## zinc blende InP, interstitial Al diffusion, 3+ charge state
r2SCAN results
migration barrier in all three dimensions: 1.63 eV

## In5Te3 [Cmcm]
r²SCAN+rVV10 results
Fermi-level DOS including spin-orbit effects: 0.34 per eV per atom

## Pd₂Ge [P6̄2m, #189], fixed Ni₂Ge cell
PBEsol results
electronic DOS in a window of about ±0.2 eV centered on the Fermi energy: 0.187 states/eV per atom

## BaY₂S₄ [Cmcm, #63]
r²SCAN+rVV10 results
specific heat c_v at 298 K: 0.366 J/g·K

## C₁₄H₂₀CoCuN₄O₁₂(102̄) slab [P1̄, #2], terminated by half a layer of H₂O₂, with H beneath, from the bulk band edges
r²SCAN+rVV10 results
surface ionization potential (IP): 5.10 eV

## Tl₂MgTe₂ [Ibam, #72]
r²SCAN+rVV10 results
electron mass parallel to the c-axis: 0.29 m0
electron m* (∥ a): 0.29 m0
electron effective mass along [010]: 0.54 m0

## Ba₂Cu₃O₄F₂ [I4/mmm, #139]
r2SCAN results
electron effective mass m*: 1.10 m0

## NaTl₃Th₂Te₆ [C2/m, #12], wavelength: 380, thickness: 500, diameter: 5, bias: 0, gap: HSE06, bands: semilocal
AMSET (on r²SCAN's bands) results
electron mobility in the photodiode: 3.5 cm²/Vs
μ_p in the photodiode: 47.7 cm²/Vs

## Ca7Si3N2 [P2/m]
r2SCAN results
elastic stiffness C44: 38.0 GPa
elastic stiffness C55: 45.4 GPa
elastic stiffness C66: 39.4 GPa
elastic stiffness C15: -6.7 GPa
elastic stiffness C25: 7.2 GPa
elastic stiffness C35: 2.9 GPa

## Nb₄AlSnC₂ [P6̄m2, #187]
r2SCAN results
V_zz(C): 0.06 ×10²¹ V/m²
C-site field-gradient asymmetry parameter: 0.00

## Zn2TiO4 [P4322], Nb on Ti's site
r²SCAN with HSE06 band edges results
remark: further charges may be stable
emission FWHM at 300 K for hole capture in charge state 0: 0.61 eV

## LaPd₄Ga₆ [P6̄m2, #187]
r2SCAN results
imaginary part of the dielectric constant due to interband transitions at 3 eV: 10
imaginary part of the dielectric constant due to interband transitions at 5 eV: 7.6

## V3Cr2Al [P4/mmm]
r2SCAN results
cell volume per atom: 13.4 Å³ per atom

## NbVMo₆ [P4/mmm, #123]
r2SCAN results
remark: metallic, and in good metals electrons carry most of the heat
electronic thermal conductivity from the Wiedemann–Franz law at 300 K: 130 W/m·K
Pugh's ratio B/G: 2.34
compressional wave velocity: 6.42 km s⁻¹
transverse wave speed c_T: 3.35 km s⁻¹
average speed of sound: 3.75 km s⁻¹
Debye temperature: 447 K
κ_min: 1.2 W/m·K

## LaAu₂GeSi [I4mm, #107]
r2SCAN results
Ge 4s PDOS per atom integrated over occupied states: 1.4
occupied Ge 4s band centre relative to E_F: -9.01 eV
Ge 4p PDOS per atom integrated over occupied states: 3.0
occupied Ge 4p band centre relative to E_F: -3.49 eV
Si 3p PDOS per atom integrated over occupied states: 3.0
occupied Si 3p band centre relative to E_F: -4.02 eV

## SrRuZnP [P4/nmm, #129]
r2SCAN results
D(E_F): 0.44 per eV per atom

## Sr₃MgPtO₆ [R3̄c, #167], 600 K
r2SCAN results
ω at 50% κ_ph accumulation: 71 cm⁻¹
ω at 90% κ_ph accumulation: 197 cm⁻¹

## InP₅ [Pmc2₁, #26], free holes
r²SCAN+SOC results
remark: The undoped crystal's own electrons and holes change the coefficient by 10 μV/K or more up to 10¹⁸ per cm³ at 600 K and up to 10¹⁹ at 900 K, and the second set's often at heavier doping and lower temperature too. Those values hang on the gap, and on giving electrons and holes the same relaxation time. r2SCAN usually makes a gap too narrow. HSE06 gives these bands a gap of 0.90 eV
(S²σ/τ)_max at T = 300 K: 14 ×10¹⁰ W/(m K² s)
(S²σ/τ)_max at T = 600 K: 29 ×10¹⁰ W/(m K² s)
(S²σ/τ)_max at T = 900 K: 42 ×10¹⁰ W/(m K² s)

## Ti₃Zn₂In [P4/mmm, #123]
r2SCAN results
MFA critical temperature T_c: 383 K
spin-wave bandwidth: 451 meV

## CaMo₆Te₈ [R3̄, #148]
r²SCAN+rVV10 results
Fermi-level DOS projected onto Ca 3d orbitals (per eV per Ca atom): 0.11
Fermi-level DOS projected onto Mo 4d orbitals (per eV per Mo atom): 0.63
Fermi-level DOS projected onto Te 5s orbitals (per eV per Te atom): 0.011
Fermi-level DOS projected onto Te 5p orbitals (per eV per Te atom): 0.33

## Cs2ThF6 [Immm]
r2SCAN results
abs(C_Q) for Th: 1890 MHz
highest-frequency Th NQR line: 501 MHz

## defect chalcopyrite CdGa2Te4 [I-4], (103) surface
r²SCAN+rVV10 results
surface energy σ: 0.51 J/m²

## HfTaMnRu [P4mm, #99]
r2SCAN results
plasma frequency ω_p: 3.50 eV
Fermi-surface rms average of v_F: 5.94 ×10⁵ m/s
ρλ: 26.1 ×10⁻¹⁶ Ω m²
lowest free-carrier plasma energy: 3.12 eV
ω_p,max: 3.67 eV
ρλ along the most favorable axis: 24.2 ×10⁻¹⁶ Ω m²

## Mg₄MnO₅ [C2/m, #12]
r²SCAN+U and HSE06 results
static dielectric constant κ: 11.6

## C7H4N2F2 [P-1]
r²SCAN+rVV10 results
elastic stiffness C44: 7.5 GPa
elastic stiffness C55: 4.5 GPa
elastic stiffness C66: 9.5 GPa
elastic stiffness C14: -2.8 GPa
elastic stiffness C15: 0.6 GPa
elastic stiffness C16: -2.0 GPa

## Rb₂Pt₃NpO₁₂ [R3̄m, #166]
r2SCAN results
MFA critical temperature T_c: 180 K
Curie-Weiss temperature θ_CW: 178 K

## Ca₂InAlSe₅ [Cmc2₁, #36]
r²SCAN+rVV10 results
electron density-of-states effective mass: 1.1 m0
CB effective density of states at 300 K: 3e+19 cm^-3
ΔE to next CB: 0.28 eV
hole mass: 1.4 m0
hole DOS mass m_dh: 2.9 m0
effective valence band density of states (300 K): 1.2e+20 cm^-3

## CdI2-type SiS₂
r²SCAN-L results
calculated minimum direct energy gap: 2.234 eV

## N [Immm, #71], at 3 GPa
rev-vdW-DF2 results
median photon energy of the optical transitions: 10.24 eV

## Sc₆Ni₂Au [Immm, #71]
r2SCAN results
mean atoms-in-molecules (AIM) basin volume for Sc: 14.7 Å3
mean atoms-in-molecules (AIM) basin volume for Ni: 24.7 Å3
mean atoms-in-molecules (AIM) basin volume for Au: 38.0 Å3

## Al2BiAs [I-42d], (001) surface, ending in half a plane of Al over BiAs, from the bulk band edges
HSE06 results
conduction band minimum below the vacuum level: 3.94 eV

## Na₃AlF₇ [P1̄, #2]
r²SCAN+SOC results
magnetocrystalline anisotropy K: 0.018 MJ/m³
E_MAE: 0.014 meV per magnetic atom
spin part of the magnetisation: 0.09 T